AM05 predicts that C14 TaCo2 has a conventional cell volume (Z = 4) of 145.6 Å³ and a volume per atom of 12.13 Å³.